Calculated properties

r²SCAN predicts that Ti₂GeSi₃ (Pmmn) has a shear modulus of 105 GPa, a Young's modulus of 249 GPa, a Poisson's ratio σ of 0.18, a ρ of 4.77 g cm⁻³, a bulk modulus B of 125 GPa and a universal elastic anisotropy (AU) of 0.31.
r²SCAN gives LaNiGe3 (I4mm) a shear modulus of 52 GPa and a Young's modulus of 133 GPa.
r²SCAN predicts that LaPtAl (Pnma) has a shear modulus of 29.8 GPa, a Young's modulus of 81.1 GPa, a Poisson's ratio σ of 0.36, a ρ of 9.18 g cm⁻³, a bulk modulus B of 97.3 GPa and a universal elastic anisotropy (AU) of 0.57.
r²SCAN gives Nb₂O₃F₃ (R-3m) a shear modulus of 65.7 GPa, a Young's modulus of 173 GPa, a Poisson's ratio σ of 0.32, a ρ of 3.87 g cm⁻³, a bulk modulus B of 155 GPa and a universal elastic anisotropy (AU) of 3.8.
r2SCAN+rVV10 gives SnSiS₃ (P2₁/c) a shear modulus of 14.4 GPa, a Young's modulus of 34.9 GPa, a Poisson's ratio σ of 0.21, a ρ of 3.34 g cm⁻³, a bulk modulus B of 17.3 GPa and a universal elastic anisotropy (AU) of 2.9.
r2SCAN+rVV10 predicts that YCu2ScTe4 (P2/m) has a shear modulus of 26 GPa and a Young's modulus of 66 GPa.
r²SCAN predicts that BaVAsO₆ (P312) has a shear modulus of 43.8 GPa, a Young's modulus of 116 GPa, a Poisson's ratio σ of 0.33, a ρ of 4.82 g cm⁻³, a bulk modulus B of 104 GPa and a universal elastic anisotropy (AU) of 2.0.
r²SCAN gives Ba₂Au₄Ge₃Sb (P-4m2) a shear modulus of 23.0 GPa, a Young's modulus of 62.5 GPa, a Poisson's ratio σ of 0.36, a ρ of 9.78 g cm⁻³ and a bulk modulus B of 72.0 GPa.
r2SCAN+rVV10 gives diaspore-type scandium oxyhydroxide a shear modulus of 61 GPa and a Young's modulus of 155 GPa.
r2SCAN+rVV10 predicts that Sc₂Cd₂O (P-3m1) has a shear modulus of 52 GPa and a Young's modulus of 132 GPa.
r²SCAN predicts that RhIrZnAl (F-43m) has a shear modulus of 115 GPa, a Young's modulus of 295 GPa, a Poisson's ratio σ of 0.28, a ρ of 12.1 g cm⁻³, a bulk modulus B of 226 GPa and a universal elastic anisotropy (AU) of 0.09.
r²SCAN predicts that Re₄IrAl₂ (I4/mmm) has a shear modulus of 135 GPa and a Young's modulus of 352 GPa.